Calculated properties

compound & symmetry & theory & result & experiment \\
\hline
Ag$_{2}$SiF$_{6}$ & C2/m, monoclinic & r2SCAN & heat capacity C$_{v}$ at 50 K 63.9 J/(mol K); heat capacity C$_{v}$ at 100 K 99.9 J/(mol K); heat capacity C$_{v}$ at 200 K 150.3 J/(mol K); heat capacity C$_{v}$ at 298 K 179.1 J/(mol K); heat capacity C$_{v}$ at 600 K 210.6 J/(mol K); heat capacity C$_{v}$ at 1000 K 218.7 J/(mol K) & - \\
Ba$_{3}$GaB$_{3}$O$_{9}$ & R-3, rhombohedral & r2SCAN & heat capacity C$_{v}$ at 50 K 53 J/(mol K); heat capacity C$_{v}$ at 100 K 131 J/(mol K); heat capacity C$_{v}$ at 200 K 222 J/(mol K); heat capacity C$_{v}$ at 298 K 274 J/(mol K); heat capacity C$_{v}$ at 600 K 347 J/(mol K); heat capacity C$_{v}$ at 1000 K 378 J/(mol K) & - \\
ordered Ge$_{0.4375}$Si$_{0.5625}$ & Pm, monoclinic & r2SCAN & heat capacity C$_{v}$ at 50 K 4.1 J/(mol K); heat capacity C$_{v}$ at 100 K 10.0 J/(mol K); heat capacity C$_{v}$ at 200 K 17.9 J/(mol K); heat capacity C$_{v}$ at 298 K 21.1 J/(mol K); heat capacity C$_{v}$ at 600 K 23.9 J/(mol K); heat capacity C$_{v}$ at 1000 K 24.6 J/(mol K) & - \\
huntite-type GdAl$_{3}$B$_{4}$O$_{12}$ & - & r2SCAN & heat capacity C$_{v}$ at 50 K 22 J/(mol K); heat capacity C$_{v}$ at 100 K 80 J/(mol K); heat capacity C$_{v}$ at 200 K 206 J/(mol K); heat capacity C$_{v}$ at 298 K 292 J/(mol K); heat capacity C$_{v}$ at 600 K 414 J/(mol K); heat capacity C$_{v}$ at 1000 K 462 J/(mol K) & - \\
Sn$_{6}$Ru$_{4}$Y & I-42m, tetragonal & r2SCAN & heat capacity C$_{v}$ at 50 K 98 J/(mol K); heat capacity C$_{v}$ at 100 K 190 J/(mol K); heat capacity C$_{v}$ at 200 K 248 J/(mol K); heat capacity C$_{v}$ at 298 K 262 J/(mol K); heat capacity C$_{v}$ at 600 K 271 J/(mol K); heat capacity C$_{v}$ at 1000 K 273 J/(mol K) & - \\
Ti3VC4 & Cmmm & r2SCAN & heat capacity C$_{v}$ at 100 K 34.4 J/(mol K); heat capacity C$_{v}$ at 200 K 96.8 J/(mol K); heat capacity C$_{v}$ at 298 K 136.8 J/(mol K); heat capacity C$_{v}$ at 600 K 180.0 J/(mol K); heat capacity C$_{v}$ at 1000 K 192.0 J/(mol K) & - \\
FeCu$_{4}$La$_{4}$BaO$_{13}$ & P4/m, tetragonal & r2SCAN+U & heat capacity C$_{v}$ at 50 K 97 J/(mol K); heat capacity C$_{v}$ at 100 K 239 J/(mol K); heat capacity C$_{v}$ at 200 K 409 J/(mol K); heat capacity C$_{v}$ at 298 K 483 J/(mol K); heat capacity C$_{v}$ at 600 K 547 J/(mol K); heat capacity C$_{v}$ at 1000 K 564 J/(mol K) & - \\
Pt$_{3}$MgO$_{6}$ & Cmmm, orthorhombic & r2SCAN & heat capacity C$_{v}$ at 50 K 24 J/(mol K); heat capacity C$_{v}$ at 100 K 67 J/(mol K); heat capacity C$_{v}$ at 200 K 136 J/(mol K); heat capacity C$_{v}$ at 298 K 179 J/(mol K); heat capacity C$_{v}$ at 600 K 227 J/(mol K); heat capacity C$_{v}$ at 1000 K 241 J/(mol K) & - \\
MoOF$_{4}$ & P2$_{1}$/c, monoclinic & r2SCAN+rVV10 & heat capacity C$_{v}$ at 50 K 31.8 J/(mol K); heat capacity C$_{v}$ at 100 K 62.4 J/(mol K); heat capacity C$_{v}$ at 200 K 97.8 J/(mol K); heat capacity C$_{v}$ at 298 K 115.8 J/(mol K); heat capacity C$_{v}$ at 600 K 138.0 J/(mol K); heat capacity C$_{v}$ at 1000 K 145.2 J/(mol K) & heat capacity = 127 J/(mol K) (298 K) \\
rock-salt SrTe & Fm-3m, cubic & r2SCAN+rVV10 & heat capacity C$_{v}$ at 50 K 27.0 J/(mol K); heat capacity C$_{v}$ at 100 K 42.0 J/(mol K); heat capacity C$_{v}$ at 200 K 47.6 J/(mol K); heat capacity C$_{v}$ at 298 K 48.8 J/(mol K); heat capacity C$_{v}$ at 600 K 49.6 J/(mol K); heat capacity C$_{v}$ at 1000 K 49.8 J/(mol K) & - \\
RhScLa$_{2}$O$_{6}$ & P2$_{1}$/c, monoclinic & r2SCAN & heat capacity C$_{v}$ at 50 K 33 J/(mol K); heat capacity C$_{v}$ at 100 K 87 J/(mol K); heat capacity C$_{v}$ at 200 K 163 J/(mol K); heat capacity C$_{v}$ at 298 K 200 J/(mol K); heat capacity C$_{v}$ at 600 K 235 J/(mol K); heat capacity C$_{v}$ at 1000 K 244 J/(mol K) & - \\
CoC$_{2}$N$_{4}$H$_{2}$ & Pnnm, orthorhombic & r2SCAN & heat capacity C$_{v}$ at 50 K 17.1 J/(mol K); heat capacity C$_{v}$ at 100 K 53.1 J/(mol K); heat capacity C$_{v}$ at 200 K 100.8 J/(mol K); heat capacity C$_{v}$ at 298 K 127.8 J/(mol K); heat capacity C$_{v}$ at 600 K 167.4 J/(mol K); heat capacity C$_{v}$ at 1000 K 190.8 J/(mol K) & - \\